First-principles data

tetragonal Li₂BiNbO₆ (P4/m) / r²SCAN+SOC / unit cell volume (10 atoms) 120.2 Å³
orthorhombic CdInGaO₄ (Imma) / SevenNet-0 (machine-learned potential) / unit cell volume 369.7 Å³ / number of atoms in the cell 28
tetragonal CuAgB₂S₄ (I-4) / PBEsol+U / unit cell volume 236.2 Å³ / number of atoms in the cell 16 / volume per atom 14.76 Å³
cubic Ga₈Sb₇P (F-43m) / DFT-PBEsol / unit cell volume 1754 Å³ / number of formula units Z 4
Sc3Ni4Zn2 (C2/m) / DFT (r2SCAN) / unit cell volume 274.7 Å³ / number of atoms in the cell 18 / volume per atom 15.26 Å³
NaSrP (F-43m) / DFT (r2SCAN) / unit cell volume (12 atoms) 348.6 Å³ / volume per atom 29.05 Å³
tetragonal Sc₂CoGa (P4/mmm) / hybrid DFT (HSE06) (remark: doubtful) / unit cell volume 71.09 Å³ / number of formula units Z 1 / volume per atom 17.77 Å³
Ta4Mo2C5 (R-3m) / DFT (r2SCAN) / unit cell volume (hexagonal axes) 381.2 Å³ / number of formula units Z 3 / volume per atom 11.55 Å³
monoclinic AgMgP₂O₇ (C2) / DFT (r2SCAN) / unit cell volume (22 atoms) 251.0 Å³ / volume per atom 11.41 Å³
orthorhombic La₄IrCu₃ (Pmm2) / DFT (r2SCAN) / unit cell volume (8 atoms) 198.7 Å³ / volume per atom 24.84 Å³
Ga5N2As3 (C2) / DFT-PBEsol / unit cell volume (20 atoms) 345.5 Å³
cubic MnZn₄ (Im-3m) / DFT (r2SCAN) (remark: not the ground state) / unit cell volume (10 atoms) 189.0 Å³
trigonal Hf₃Se₅S (P31m) / rev-vdW-DF2 / unit cell volume 219.5 Å³ / number of formula units Z 1
zinc-blende SiGe / MACE-MPA-0 (machine-learned potential) / unit cell volume 173.6 Å³ / number of formula units Z 4
rock-salt NaBr (Fm-3m) / PW91 / unit cell volume (8 atoms) 218.2 Å³
Ra3In2MoO9 (P-3m1) / DFT (r2SCAN) / unit cell volume 223.9 Å³ / number of atoms in the cell 15
orthorhombic TaIrP (Pnma) / DFT (r2SCAN) / unit cell volume 172.9 Å³ / number of atoms in the cell 12
tetragonal La₂ZrO₂ (I4/mmm) / DFT (r2SCAN) / unit cell volume 258.7 Å³ / number of formula units Z 2 / volume per atom 25.87 Å³
trigonal Ga₃AsSb₂ (P3m1) / PET-MAD-S 1.6 (machine-learned potential) / unit cell volume (6 atoms) 161.2 Å³
monoclinic TaVO₅ (Pm) / PET-MAD-S 1.6 (machine-learned potential) / unit cell volume 87.04 Å³ / number of atoms in the cell 7
tetragonal Ga₂Cu (P4/mmm) / PET-OMat-S (machine-learned potential) / unit cell volume 51.14 Å³ / number of formula units Z 1
rhombohedral calcium stannate (R-3) / DFT-PBEsol / unit cell volume (hexagonal axes, 30 atoms) 401.3 Å³
Rh2ZrO5 (P-1) / DFT (r2SCAN) / unit cell volume (48 atoms) 557.3 Å³
cubic BaSrOsH₆ (F-43m) / HISS / unit cell volume 477.4 Å³ / number of atoms in the cell 36 / volume per atom 13.26 Å³